cubic CsSnCl3 (#221); vdW-DF2; conventional cell volume: 185.7 Å³; number of formula units Z: 1; volume per atom: 37.13 Å³
MgZnSe2 (#166); HISS; volume of the conventional unit cell (hexagonal axes): 234.6 Å³; number of atoms in the cell: 12
Bi5GaGeSi5O21 (#1); B3LYP; unit-cell volume: 449.8 Å³; number of atoms in the cell: 33
Tb5Al4C6H2 (#160); r2SCAN; volume of the conventional unit cell (hexagonal axes, Z = 3): 697.2 Å³; volume per atom: 13.67 Å³
Hf2TiN3 (#139); SevenNet-l3i5 (machine-learned potential); unit cell volume: 133.4 Å³; number of atoms in the cell: 12; volume per atom: 11.11 Å³
MoFe2InN (#123); PBEsol; volume of the conventional unit cell: 61.85 Å³; number of atoms in the cell: 5; volume per atom: 12.37 Å³
Heusler Ru2MnGa (#225); OFR2; cell volume V (16 atoms): 207.4 Å³
SrSbO2Cl (Cmcm); r2SCAN+rVV10; unit cell volume (20 atoms): 368.4 Å³; volume per atom: 18.42 Å³
ScAgS2 (#156); PBEsol; conventional cell volume (4 atoms): 80.21 Å³
SiPS (#52); HSE06+D3; unit cell volume: 477.8 Å³; number of formula units Z: 8
TaAlRu2 (#123); PBEsol; unit cell volume: 57.50 Å³; number of atoms in the cell: 4
MgPd4Cu4 (#139); PET-OMat-S (machine-learned potential); unit cell volume (Z = 2): 250.9 Å³